Nb3Pd2 (space group I4/mmm), -1.5% biaxial strain in the (001) plane
functional: DFT (r2SCAN)
lowest optical phonon frequency at Γ (imaginary shown as negative): 82.44 cm-1

C28H20N2O4 (space group C2/c), pressure: 3 GPa
functional: PET-OMat-S+D3(BJ) (machine-learned potential)
lowest optical phonon frequency at Γ (imaginary shown as negative): 42.14 cm-1

Ca2HfOS3 (space group Immm)
functional: DFT (r2SCAN)
lowest optical phonon frequency at Γ (imaginary shown as negative): -129.2 cm-1

In4AlGaP4Sb2 (space group P1)
functional: DFT (r2SCAN)
lowest optical phonon frequency at Γ (imaginary shown as negative): 48.48 cm-1